DFT results

Sc4Si [P-1] was studied in DFT-r2SCAN, where its cell volume V (Z = 6) equals 672.9 Å³.
Within DFT-PBEsol, GdVO4 [I41/amd] is found to have a cell volume V of 325.0 Å³, a number of formula units Z of 4 and a volume per atom of 13.54 Å³.
Within DFT-PBE, K₂Na₂H₄SeS₃ [Cm] is found to have a cell volume V (Z = 2) of 528.2 Å³.
V6As5P [P-62m] was studied in PET-OMat-S (machine-learned potential), where its cell volume V equals 179.9 Å³ and its number of formula units Z equals 1.